DFT (r2SCAN) run on tungsten ruthenium carbide W6RuC7 (space group R3m, no. 160) finished: mass of Ni taken up in step 1 relative to initial sample mass = 109.4 %